DFT results

compound	symmetry	method	remark	result
Ba₇CrNb₁₆O₄₈	Pm, no. 6	r²SCANh	the magnetic order is undecided	maximum on-site magnetic moment 3.02 μ_B; magnetic polarization J 0.05 T
CoInIrS₄	C2/m, no. 12	r²SCAN+rVV10	-	maximum on-site magnetic moment 2.31 μ_B; magnetic polarization J 0.00 T; FM stabilisation energy against the most favourable competing order -27 meV per magnetic atom
Fe₂Ir₃	R-3m, no. 166	DFT (r2SCAN)	-	maximum on-site magnetic moment 3.08 μ_B; magnetic polarization J 0.00 T; spin polarization ratio at the Fermi energy (absolute value) 0.00 %; FM stabilisation energy against the most favourable competing order -61 meV per magnetic atom
Co₆Ta₇	R-3m, no. 166	DFT (r2SCAN)	the magnetic order is undecided	maximum on-site magnetic moment 0.76 μ_B; magnetic polarization J 0.06 T; spin polarization ratio at the Fermi energy (absolute value) 10 %; FM stabilisation energy against the most favourable competing order -3 meV per magnetic atom